First-principles data

Task: estimate the DFT-LDA result for Al2B4SbPAs4 (space group Cm, no. 8).
Answer: energy of mixing from AlB2PAs2 and AlB2SbAs2 in the Imm2 structure 21.62 meV/atom